Simulation summary

| Crystal | Symmetry | Theory | Mean Bader basin volume (Ta) [Å³] | Mean Bader basin volume (Ni) [Å³] | Mean Bader basin volume (Al) [Å³] |
|---|---|---|---|---|---|
| TaNi4Al3 | No. 166 | r2SCAN | 13.4 | 16.8 | 6.4 |